Computed values

PET-OMat-S+D3(BJ) (machine-learned potential) gives ordered Sc0.5In0.5N [R-3m, No. 166] a bulk modulus of 188 GPa.